Computed values

Within r2SCAN with HSE06 band edges, barium-site potassium in BaBe₂O₇Si₂ (Pmn2₁, no. 31) (in the growth limit that most favours this defect) (remark: further charges may be stable) is found to have a formation energy with Fermi level in mid gap of -0.72 eV.